{"formula": "Ca3Pt5Al6", "sg": "Pmmn", "xc": "DFT (r2SCAN)", "Pt 5d PDOS per atom integrated over occupied states": 9.2, "mean energy of the filled platinum 5d states measured from the Fermi level [eV]": -3.80, "Al 3p PDOS per atom integrated over occupied states": 2.3, "mean energy of the filled aluminum 3p states measured from the Fermi level [eV]": -3.46}
{"formula": "RbCo2PdBr8", "sg": "#2", "xc": "r2SCAN+U+rVV10 shifted to the HSE06 gap", "calculated absorption onset energy minus bandgap [eV]": 0.16, "direct absorption onset at α = 10 μm⁻¹ [eV]": 1.71, "α_dir(589 nm) [per μm]": 17, "limiting efficiency of a 0.5-micrometre-thick solar cell based on the direct absorption spectrum [%]": 26.9}
{"formula": "CeH2P2O6", "sg": "P-3m1", "case": "sheet, 3 layers", "xc": "HSE06+D3", "cleavage energy [J m⁻²]": 0.2}
{"formula": "PdPt7Sn", "sg": "#44", "xc": "SevenNet-l3i5 (machine-learned potential)", "formation energy from the elements [eV per atom]": -0.2}
{"formula": "Im-3m V(110) on C2/m In2Si2O7(110)", "xc": "r2SCAN+rVV10 with HSE06 band edges", "remark": "this method failed a lab check: a barrier's change between two metals on one substrate", "Schottky barrier height for electrons [eV]": 0.116, "Schottky barrier height for holes [eV]": 4.66}
{"formula": "Cs2RbBi2Ta3O12", "sg": "#11", "xc": "r2SCAN+rVV10", "area-weighted mean surface energy from the Wulff construction [J m⁻²]": 0.27, "Wulff area ratio A_{hkl}/A_total for the dominant form [%]": 73, "equilibrium morphology flatness": 4.79, "nanoparticle formation energy (size 5 nm) [eV per atom]": -2.378}
{"formula": "Ba4PdO6", "sg": "R-3c", "xc": "DFT (r2SCAN)", "basal-plane hole effective mass [m₀]": 1.8, "hole effective mass along [001] [m₀]": 1.2}
{"formula": "Sc2CoAu", "sg": "#123", "xc": "DFT (r2SCAN)", "unscreened plasma energy of the conduction electrons [eV]": 4.69, "lowest principal unscreened plasma frequency [eV]": 2.40, "lowest bulk plasmon energy [eV]": 12.72, "total solar absorptance of an opaque surface [%]": 45, "luminous transmittance T_lum for a 10 nm thin film [%]": 33, "spectral width of the hyperbolic regime [eV]": 0.27}
{"formula": "NbW3Se6Te2", "sg": "Pm", "case": "neutral Te-on-Se antisite (site 3 of 6), 24-atom cell, from the pure elements", "xc": "hybrid DFT (HSE06)", "remark": "doubtful: it includes the strain energy of another functional's geometry", "defect formation energy [eV]": 0.6}
{"formula": "AuSi4P2", "sg": "#12", "xc": "DFT (r2SCAN)", "formation energy from the elements [eV per atom]": 0.1}
{"formula": "Hf5Ge2Sb2", "sg": "#64", "case": "antimony-121 Mössbauer spectra", "xc": "DFT (r2SCAN)", "antimony isomer shift referenced to InSb [mm/s]": 1.91, "nuclear quadrupole coupling constant of antimony [mm/s]": -2.99, "Sb-site Vzz [×10²¹ V/m²]": 6.81, "asymmetry parameter of the electric field gradient at Sb": 0.41}
{"formula": "YNi4ZnSn2", "sg": "#166", "xc": "DFT (r2SCAN)", "modulus of rigidity [GPa]": 41.7, "Young's modulus E [GPa]": 112, "Poisson's ratio": 0.34, "D_calc [g/cm3]": 8.21, "bulk modulus −V(∂P/∂V) [GPa]": 112, "universal anisotropy index A^U": 0.45}
{"formula": "La8NiIr3Au4", "sg": "#166", "xc": "DFT (r2SCAN)", "5d-projected local density of states at the Fermi level per eV per lanthanum atom": 0.58, "4f-projected local density of states at the Fermi level per eV per lanthanum atom": 0.070, "3d-projected local density of states at the Fermi level per eV per nickel atom": 0.11, "5d-projected local density of states at the Fermi level per eV per iridium atom": 0.082, "5d-projected local density of states at the Fermi level per eV per gold atom": 0.029}
{"formula": "RuSi", "sg": "Immm", "case": "99Ru Mössbauer spectrum", "xc": "DFT (r2SCAN)", "Ru Mössbauer isomer shift with respect to ruthenium metal [mm/s]": -0.47, "nuclear quadrupole coupling constant of ruthenium [mm/s]": -0.76, "Ru-site Vzz [×10²¹ V/m²]": -9.75, "asymmetry parameter of the electric field gradient at Ru": 0.52}
{"formula": "NaUCl6", "sg": "#12", "xc": "r2SCAN+rVV10", "interlayer sliding barrier [meV/Å²]": 3.85, "interlayer sliding barrier (at the harder gap if there are two) [meV/Å²]": 3.85}
{"formula": "Ce6WO12", "sg": "R-3", "xc": "hybrid DFT (HSE06)", "calculated E_gap [eV]": 0.8}
{"formula": "SrNi3(CO3)4", "sg": "#155", "xc": "r2SCAN+U", "remark": "without LO-TO splitting", "ω_max(Γ) [cm-1]": 1525}
{"formula": "Ca4Ce3NpN8", "sg": "#166", "xc": "r2SCAN shifted to the HSE06 gap", "refractive index at 589 nm (E ⊥ c)": 3.49, "nc(589 nm)": 2.52}
{"formula": "quartz (SiO2)", "sg": "#154", "case": "N–C defect pair (N_O–C_O)", "xc": "hybrid DFT (HSE06)", "remark": "C_O–N_O(+3) may not be converged; the host may rearrange around C_O–N_O(+3)", "binding energy Eb (positive = bound) for Fermi energy at the valence band edge [eV]": 3.10}
{"formula": "rhombohedral Bi2Se3(0001) covered by cubic ScB12(111)", "xc": "r2SCAN+rVV10", "shortest film–substrate distance [Å]": 2.02, "interface dipole potential [eV]": 0.12}
{"formula": "PdSe", "sg": "P63/mmc", "xc": "DFT (r2SCAN)", "plasma energy [eV]": 4.85, "square root of the mean-square Fermi velocity [×10⁵ m/s]": 5.72, "ρλ [×10⁻¹⁶ Ω m²]": 13.5, "minimum unscreened plasma frequency [eV]": 4.18, "maximum plasma energy ħω_p [eV]": 5.95, "electrical resistivity times electron mean free path (ρ·λ) for transport along the best axis [×10⁻¹⁶ Ω m²]": 8.88}
{"formula": "Ga2Al4Sb3As3", "sg": "#25", "xc": "TASK", "average electron effective mass [m₀]": 0.19}
{"formula": "Ti6Al3C2N", "sg": "#8", "case": "+2.4% (010) biaxial strain", "xc": "hybrid DFT (HSE06)", "calculated E_gap [eV]": 0.0}
{"formula": "La2FeAuN", "sg": "#123", "xc": "DFT (r2SCAN)", "Fermi-level DOS including spin-orbit effects [per eV per atom]": 0.56}